* tetragonal BaCu$_2$O$_8$V$_2$ (I$\bar{4}$2d): r2SCAN+U shear modulus 39 GPa, Young's modulus 98 GPa
* tetragonal NbO$_4$Sr$_2$ (I4/mmm), u: 3.1, double counting: following, bands: pbesol, kelvin: 600: PBEsol+DMFT at 600 K with U = 3.1 eV, paramagnetic paramagnet's gap by DMFT 0.0 eV, mass enhancement by DMFT 1.40, electronic heat capacity coefficient γ by DMFT, per formula unit 13.7 mJ/(mol K²), paramagnet's largest lasting local moment along one axis by DMFT 0.37 μB, largest instantaneous local moment along one axis by DMFT 1.49 μB
* trigonal BaGaSn (P3m1): r2SCAN meta-GGA quadrupole coupling size (Ga) 3.94 MHz, highest NQR line (Ga) 1.97 MHz, field gradient Vzz (Sn) -4.90 ×10²¹ V/m², field gradient's asymmetry (Sn) 0.00
* amorphous Al$_{0.68}$Sr$_{0.32}$O$_{1.34}$: r2SCAN with HSE06's shift (remark: a learned potential made the glass) calculated Tauc gap 5.073 eV, refractive index at 633 nm 1.671
* C14H20N2O3S (P-1): r2SCAN+rVV10 electrons per atom (filled shells, C 2p) 2.9, band centre from the valence band top (filled shells, C 2p) -4.89 eV, electrons per atom (filled shells, H 1s) 0.6, band centre from the valence band top (filled shells, H 1s) -5.11 eV, electrons per atom (filled shells, O 2p) 4.7, band centre from the valence band top (filled shells, O 2p) -4.16 eV
* CdTe(110)/GdNbO$_4$(110) interface: r2SCAN+rVV10 with HSE06 band edges (remark: 4f levels left out) valence offset (film less substrate) 2.02 eV, conduction offset (film less substrate) -1.88 eV
* orthorhombic F$_8$Rb$_3$W (Cmc2$_1$): r2SCAN+U hole mass (along b) 33 m_e
* M'-type lutetium tantalate: r2SCAN meta-GGA percent change of axes for 1 percent of volume (a) 0.12, percent change of axes for 1 percent of volume (b) 0.77, percent change of axes for 1 percent of volume (c) 0.09
* amorphous Si$_{0.59}$Mg$_{0.33}$B$_{0.08}$O$_{1.63}$: r2SCAN+rVV10 (remark: a learned potential made the glass) mean bond length 1.764 Å, formation energy -2.926 eV/atom
* rhombohedral ordered ZnSe$_{0.5}$Te$_{0.5}$ (R$\bar{3}$m): r2SCAN meta-GGA density 6.640 g/cm³, mean distance to the nearest neighbour 2.729 Å, lattice constant a 3.882 Å, lattice constant c 38.79 Å, mean distance from the Zn site to its 6 nearest neighbours 2.765 Å
* monoclinic AsCrO$_6$Tl (C2): r2SCAN meta-GGA energy above hull 35 meV/atom, cohesive energy 4.29 eV/atom, density 7.08 g/cm³, formation energy with spin-orbit coupling -1.448 eV/atom
* tetragonal Ca$_3$CuRh$_2$ (P4/mmm): r2SCAN meta-GGA unscreened plasma energy of free electrons 4.63 eV, least unscreened plasma energy over polarisations 3.97 eV, lowest plasmon 9.96 eV, plasmonic quality −ε1/ε2 at 633 nm 0.98, sunlight absorbed by an opaque piece 32 %, daylight through a 10 nm film 39 %
* BaTi4O9 (Pmmn), Mn on Ti's site, site 4e at 0.25 0.63 0.25: r2SCAN with HSE06 band edges (remark: further charges may be stable) unpaired electrons (charge 0) 3, unpaired electrons (charge -1) 4, unpaired electrons (charge -2) 5
* BiTiRuO6 (P312): r2SCAN meta-GGA electron mass (in the ab plane) 2.8 m_e, electron mass (along c) 2.7 m_e
* rhombohedral Al$_3$B$_{11}$O$_{33}$V$_8$ (R32): r2SCAN meta-GGA shear modulus 87 GPa, Young's modulus 229 GPa
* rhombohedral IrMgSr$_2$ (R3m): r2SCAN+rVV10 volume 34.2 Å³ per atom